Calculated properties

1. Pd5Al [P-62m, no. 189]: DFT (r2SCAN) interband imaginary permittivity ε″ at 0.5 eV 79, interband imaginary permittivity ε″ at 0.75 eV 55, interband imaginary permittivity ε″ at 1 eV 50, interband imaginary permittivity ε″ at 1.25 eV 39, interband imaginary permittivity ε″ at 1.5 eV 27, interband imaginary permittivity ε″ at 2 eV 18
2. LaRh2Zn3 [P6/mmm, no. 191]: DFT (r2SCAN) interband imaginary permittivity ε″ at 3 eV 8.9, interband imaginary permittivity ε″ at 5 eV 5.6
3. TiPt12In3 [P4/mmm, no. 123]: DFT (r2SCAN) interband imaginary permittivity ε″ at 3 eV 19, interband imaginary permittivity ε″ at 5 eV 6.6
4. Y2Ni4GeP3 [P4mm]: DFT (r2SCAN) interband imaginary permittivity ε″ at 3 eV 11, interband imaginary permittivity ε″ at 5 eV 8.4
5. HfCu2Ga3 [Cmmm, no. 65]: DFT (r2SCAN) interband imaginary permittivity ε″ at 3 eV 17, interband imaginary permittivity ε″ at 5 eV 8.9
6. CuAl3 [P42/n, no. 86]: DFT (r2SCAN) interband imaginary permittivity ε″ at 0.5 eV 179, interband imaginary permittivity ε″ at 0.75 eV 98, interband imaginary permittivity ε″ at 1 eV 75, interband imaginary permittivity ε″ at 1.25 eV 63, interband imaginary permittivity ε″ at 1.5 eV 54, interband imaginary permittivity ε″ at 2 eV 37
7. YMg2Pd4Zn [R-3m, no. 166]: DFT (r2SCAN) interband imaginary permittivity ε″ at 0.5 eV 65, interband imaginary permittivity ε″ at 0.75 eV 28, interband imaginary permittivity ε″ at 1 eV 19, interband imaginary permittivity ε″ at 1.25 eV 16, interband imaginary permittivity ε″ at 1.5 eV 15, interband imaginary permittivity ε″ at 2 eV 12
8. SrMg2Ga2 [I4/mmm, no. 139]: DFT (r2SCAN) interband imaginary permittivity ε″ at 3 eV 8.9, interband imaginary permittivity ε″ at 5 eV 4.0